## monoclinic nickel tungstate, biaxially strained by -1% in the (010) plane
r2SCAN results
magnetic moment: 0.33 μB per atom

## tetragonal Ga$_4$SnSb$_2$S (No. 121)
r²SCAN+rVV10 results
magnetic moment: 0.00 μB per atom

## tetragonal Rh$_2$CrSn (No. 123)
r2SCAN results
magnetic moment: 0.00 μB per atom

## trigonal PuMg$_2$CrH$_8$ (No. 164)
r2SCAN results
magnetic moment: 0.33 μB per atom

## trigonal Fe$_7$Al$_2$ (No. 164), biaxially strained by +1.2% in the (0001) plane
r²SCAN-L results
magnetic moment: 1.79 μB per atom

## rhombohedral ordered Mg$_{0.5}$Hg$_{0.5}$Se$_{0.5}$S$_{0.5}$ (No. 160)
r2SCAN results
magnetic moment: 0.00 μB per atom

## tetragonal Cs$_4$NpF$_{10}$ (No. 87)
r²SCAN+U results
magnetic moment: 0.07 μB per atom

## cubic ScCo$_2$ (No. 227)
HSE06 results
remark: doubtful: the cell isn't fully relaxed
magnetic moment: 0.88 μB per atom